Computed values

InBiO4 (space group Cmmm) by r²SCAN -> lowest optical phonon at the zone centre (negative if imaginary) 70.12 cm⁻¹
YGaO2S (space group P4mm) by GGA-PBEsol -> lowest optical phonon at the zone centre (negative if imaginary) 157.5 cm⁻¹, mean electronic relative permittivity 5.107, mean lattice thermal conductivity at 300 K 14.71 W/(m K), lattice thermal conductivity across the c axis at 300 K 16.39 W/(m K), lattice thermal conductivity along the c axis at 300 K 11.37 W/(m K), mean lattice thermal conductivity at 300 K with a single isotope of each element 14.78 W/(m K)
GaB2 (space group P6/mmm) by LDA -> lowest optical phonon at the zone centre (negative if imaginary) 94.11 cm⁻¹
TiV2Ga4 (space group I4/mmm) by HSE -> lowest optical phonon at the zone centre (negative if imaginary) 104.4 cm⁻¹
SrZn2O3 (space group Cmmm) by r²SCAN -> lowest optical phonon at the zone centre (negative if imaginary) -97.80 cm⁻¹
In3GaN2As2 (space group Cm), +1% biaxial (010) strain at constant perpendicular cell length by r²SCAN -> lowest optical phonon at the zone centre (negative if imaginary) 50.83 cm⁻¹
CsVBr6 (space group C2/m) by GGA-PBEsol -> lowest optical phonon at the zone centre (negative if imaginary) 25.80 cm⁻¹
zinc hexafluorostannate (space group R-3), +1.5% (0001) biaxial strain by GGA-PBEsol -> lowest optical phonon at the zone centre (negative if imaginary) 95.69 cm⁻¹, mean electronic relative permittivity 2.371, long-wavelength refractive index (mean over directions) 1.540, birefringence (extraordinary less ordinary index) 0.009